Simulation summary

| crystal | symmetry | theory | result |
|---|---|---|---|
| Pt4Pd | R-3m, rhombohedral | DFT (PBE) | cell volume V (hexagonal axes, Z = 3) 232.9 Å³ |
| In3GaSb4Se4 | Cm, monoclinic | rVV10 | cell volume V 801.5 Å³; number of atoms in the cell 24 |
| Zr4TiMoN6 | Amm2 | DFT (PBEsol) | cell volume V 264.4 Å³; number of formula units Z 2; volume per atom 11.02 Å³ |
| KCuSe | P4/nmm, tetragonal | MACE-MPA-0 (machine-learned potential) | cell volume V (6 atoms) 141.7 Å³ |
| Ba2CaCu2Si2 | R-3m, rhombohedral | r2SCAN+rVV10 | cell volume V (hexagonal axes, Z = 3) 594.9 Å³ |
| Tl2SeS4 | C2/m, monoclinic | r2SCAN+rVV10 | cell volume V (Z = 2) 347.5 Å³ |
| GeSi3 | R-3, rhombohedral | DFT (PBE) | cell volume V (hexagonal axes) 456.1 Å³; number of formula units Z 6; volume per atom 19.00 Å³ |
| HfZn2 | P6/mmm | DFT-LDA | cell volume V (3 atoms) 46.73 Å³; volume per atom 15.58 Å³ |
| Na2SO4 | Cmcm | DFT (PBE) | cell volume V 366.0 Å³; number of formula units Z 4; volume per atom 13.07 Å³ |
| Na2Cu(CO3)2·3H2O | P21/c | r2SCAN+rVV10 | cell volume V (Z = 4) 783.2 Å³ |
| Hf3Mo2N5 | Immm | DFT (PBE) | cell volume V (Z = 2) 222.5 Å³; volume per atom 11.13 Å³ |
| WMo3Se8 | P-6m2, hexagonal | rev-vdW-DF2 | cell volume V 246.3 Å³; number of formula units Z 1 |
| Ti3FeRu2 | P4/mmm | r2SCAN meta-GGA | cell volume V (Z = 1) 84.00 Å³; volume per atom 14.00 Å³ |
| MoO3 | P-1, triclinic | r2SCAN meta-GGA | cell volume V (32 atoms) 427.5 Å³ |
| CaY3Pt4 | I4/mmm, tetragonal | r2SCAN meta-GGA | cell volume V (Z = 2) 335.8 Å³ |
| GeSiO4 | C2 | DFT (PBEsol) | cell volume V (24 atoms) 399.1 Å³ |